| crystal | space group | method | remark | result |
|---|---|---|---|---|
| CrIrGa<sub>2</sub> | Fm-3m | r²SCAN | - | magnetic moment 3.31 μB/formula unit |
| BeSnO<sub>3</sub> | R-3c | HSE06 | - | magnetic moment per formula unit 0.00 μB |
| Si<sub>2</sub>Bi<sub>2</sub>Se | Cm | r²SCAN+rVV10 | - | net magnetic moment per formula unit 0.00 μB |
| RaPbCl<sub>2</sub>F<sub>2</sub> | P4mm | HSE06 | - | total magnetic moment per formula unit 0.00 μB |
| Fe<sub>4</sub>Ga<sub>3</sub>Ge | P4/mmm | TM | another spin order may be lower | net magnetic moment per formula unit 1.54 μB |
| TlPd<sub>2</sub>Se<sub>3</sub> | P-3m1 | r²SCAN | - | total spin moment 0.00 μB/formula unit |
| La<sub>4</sub>ZrN<sub>5</sub> | I4 | r²SCAN | - | net moment per formula unit 0.00 μB |
| NaFePO4 | Pnma | r²SCAN+U | - | total spin moment 0.00 μB/formula unit |
| RhNiCu | I4mm | AM05 | another spin order may be lower | total magnetic moment 0.99 μB per formula unit |
| HP-KB<sub>3</sub>O<sub>5</sub> | - | r²SCAN+rVV10 | - | net magnetic moment 0.00 μB per formula unit |
| PtSn<sub>2</sub>V<sub>2</sub>Se<sub>10</sub> | Cm | HSE06 | another spin order may be lower | total spin moment 2.60 μB/formula unit |
| MgTiN2 | I41/amd | r²SCAN | - | net moment 0.00 μB per formula unit |
| ZrTaCoSi2 | I-4m2 | PBEsol | another spin order may be lower | magnetic moment per formula unit 1.55 μB |
| Cd3Si6As8 | P4332 | r²SCAN+rVV10 | - | magnetic moment 0.00 μB per formula unit |
| Mn<sub>2</sub>VTe<sub>5</sub> | C2/m | r²SCAN+rVV10 | - | magnetic moment per formula unit 9.16 μB |
| L12 FePt<sub>3</sub> | - | PBEsol | not the ground state | total spin moment 4.27 μB per formula unit |
| Pt7ZnSi | Amm2 | r²SCAN | - | net magnetic moment per formula unit 0.00 μB |
| TlBiFe2O5 | P4/mmm | r²SCAN+rVV10 | - | net moment per formula unit 0.00 μB |
| CoRuNi<sub>2</sub>Cu<sub>8</sub> | I4/mmm | optB88-vdW | another spin order may be lower | net magnetic moment per formula unit 2.67 μB |
| SiS2 | P41212 | HSE06+D3 | - | net magnetic moment 0.00 μB/formula unit |
| MgCr<sub>2</sub>O<sub>4</sub> | Cmcm | MS2 | in its own antiferromagnetic order | net moment 0.00 μB/formula unit |
| Rh<sub>3</sub>Co<sub>7</sub> | P3m1 | LDA | another spin order may be lower | net moment per formula unit 11.91 μB |
| Cs<sub>5</sub>Ag<sub>2</sub>PO<sub>4</sub> | P-42m | r²SCAN | - | magnetic moment 0.00 μB/formula unit |
| FeCo2Ni | P4/mmm | PBE | - | net moment 6.59 μB/formula unit |